## BiCuOSe (space group P4/nmm), Cu on Bi's site, in the growth that favours it most
r2SCAN with HSE06 band edges results
remark: further charges may be stable
defect formation energy at the valence band maximum (q = -1): 0.98 eV
defect formation energy at the valence band maximum (q = -2): 1.75 eV

## Sr2MnPt3As4 (space group P-4m2)
DFT-r2SCAN results
As 4p electron count per atom (filled states): 3.9
centre of gravity of the occupied As 4p states with respect to the Fermi energy: -3.97 eV

## monolayer WSi2N4 on RuAl(110)
r2SCAN+rVV10 with HSE06 band edges results
remark: this method failed a lab check: a barrier's change between two contacts, against spectra
electron Schottky barrier: 1.24 eV
hole Schottky barrier: 1.45 eV

## amorphous Zr2Al2O7, electrons trapped by the film itself
DFT-HSE06 results
remark: this method failed its lab check; a learned potential made the glass
σ of ε(0/-1) − E_VBM over sites: 0.18 eV
σ of ε(-1/-2) − E_VBM over sites: 0.28 eV
σ of ε(0/-2) − E_VBM over sites: 0.11 eV

## AgZnF4 (space group P2_1/c, no. 14)
DFT-r2SCAN results
hole mass along an axis tilted 9° from [10−1]: 4.2 m_e
hole effective mass along b: 7.8 m_e
hole mass along an axis tilted 10° from [101]: 8.3 m_e

## glassy Hf-Si-Zr-O-N (cation ratio Hf:Si:Zr = 77:15:8, N/(N+O) = 0.42)
r2SCAN+rVV10 results
remark: a learned potential made the glass; this method failed its lab check; its conductivities tend to be low
κAF at 600 K: 0.895 W/mK

## Ni2ZrAl (space group Fm-3m)
DFT-r2SCAN results
calculated energy gap: 0.00 eV
experimental value: band gap 0 eV (Heusler, a metal, no gap)

## KLiNpTe3 (space group P21/m)
r2SCAN+rVV10 results
magnetic moment: 0.00 μB/atom

## herzenbergite (SnS), P_S, in the growth that favours it most
r2SCAN+rVV10 with HSE06 band edges results
formation energy with the Fermi level at midgap: 0.30 eV

## Al4TeSe2S (space group Pm, no. 6)
rVV10 results
bulk modulus: 29 GPa

## amorphous As36Ge5Se59
r2SCAN+rVV10 results
remark: a learned potential made the glass; this method failed its lab check; its conductivities tend to be low
harmonic Allen-Feldman heat conductivity at 300 K: 0.144 W/mK
thermal diffusivity at 300 K: 0.107 mm²/s

## MnNi3 (space group I4/mmm, no. 139), (100) surface plane, 3.5 Å film
PBEsol+DMFT results
remark: not the ground state
largest lasting magnetic moment of any d shell in the paramagnetic regime: 3.961 μB
max. instantaneous d moment: 4.036 μB

## ScHf5N3 (space group C2/m), (20-1) surface
DFT-r2SCAN results
surface energy per unit area: 2.23 J m⁻²

## MgIr3P2 (space group C2/m, no. 12)
DFT-r2SCAN results
ΔHf: -0.56 eV atom⁻¹

## CoRuP2 (space group P2_1/m, no. 11), -0.5% uniaxial strain along [010]
DFT-PBEsol results
calculated energy gap: 0.00 eV

## NdB2C (space group R-3m, no. 166)
DFT-r2SCAN results
V/N: 12.3 Å^3/atom

## R-3 BaSnF6(01-12)/Pm-3m BaSnO3(110)
r2SCAN+rVV10 results
ideal work of separation: 1.45 J m⁻²
minimum atom–atom distance between film and substrate: 1.91 Å
interface dipole potential step ΔV: -0.335 eV

## Mn3Al2Si3O12 garnet
BEEF-vdW results
remark: in its own antiferromagnetic order
magnetic moment: 0.00 μB/atom

## Pnnm PtO2(110)/P-4m2 InGaSb2(001) [zincblende (100)]
r2SCAN+rVV10 results
minimum atom–atom distance between film and substrate: 1.97 Å

## Hg4CdTeSe4 (space group I-4m2)
r2SCAN+rVV10 results
pressure shift rate of the highest-frequency vibrational mode: 7.0 cm-1/GPa
mode Grüneisen parameter γ(ω_max): 1.99
lowest Grüneisen parameter among modes from 50 cm-1 upward: 1.34
bulk modulus B: 51 GPa

## SrZnNiF6 (space group P-31c, no. 163)
r2SCAN+U results
ΔHf: -3.04 eV atom⁻¹

## Cd3ZnS2Te2 (space group P3m1, no. 156)
DFT-r2SCAN results
lowest zone-centre optic mode frequency (negative when imaginary): 24.13 1/cm

## LiNpSb2 (space group P4/nmm, no. 129)
r2SCAN+rVV10 results
ρ_calc: 8.11 g/cm^3
decomposition energy (negative if stable): -17 meV atom⁻¹
cohesive energy per atom: 3.81 eV atom⁻¹
electronic density of states at the Fermi level N(EF): 0.23 per eV per atom

## Gd3GaO6 (space group Cmc2_1, no. 36), (110) surface plane
the study of adsorption in HSE06 (starting from r2SCAN+U's structures) results
HSE06 adsorption energy of CO: -0.26 eV